## CuIn₂BiSe₂ in I4̄m2, #119
HSE06 hybrid DFT results
cell volume V: 348.2 Å³
number of formula units Z: 2